First-principles data

Sr$_{2}$Rh$_{2}$Sn$_{3}$ (space group C2/m, #12); r²SCAN; imaginary part of the dielectric constant due to interband transitions at 0.5 eV: 50; imaginary part of the dielectric constant due to interband transitions at 0.75 eV: 28; imaginary part of the dielectric constant due to interband transitions at 1 eV: 16; imaginary part of the dielectric constant due to interband transitions at 1.25 eV: 15; imaginary part of the dielectric constant due to interband transitions at 1.5 eV: 13; imaginary part of the dielectric constant due to interband transitions at 2 eV: 14